Calculated properties

Formula & Symmetry & System & Method & Result \\
\hline
CaMnP2O7 & P-1 & at 300 K & r2SCAN+U & lattice thermal conductivity (a) 2.4 W/(m K); lattice thermal conductivity (b) 1.9 W/(m K); lattice thermal conductivity (c) 2.6 W/(m K) \\
Rb3OI & P6_3/mmc & - & r2SCAN+rVV10 & formation energy -1.39 eV per atom \\